Calculated properties

Na3AuCl6 (space group P21/c) was studied in r2SCAN+rVV10, where its electron occupation of the 5d subshell per gold atom equals 9.0, its centroid of the occupied Au 5d PDOS (E_VBM = 0) equals -3.72 eV, its electron occupation of the 3p subshell per chlorine atom equals 5.5 and its centroid of the occupied Cl 3p PDOS (E_VBM = 0) equals -1.45 eV.